Calculated properties

Sr2Mg3AsP7 [Cm]; optB88-vdW (remark: doubtful: it includes the strain energy of another functional's geometry); ΔH$_{mix}$ relative to Sr$_5$AsP$_7$ (Cm) and Mg$_5$AsP$_7$ (Cm) 14.11 meV atom⁻¹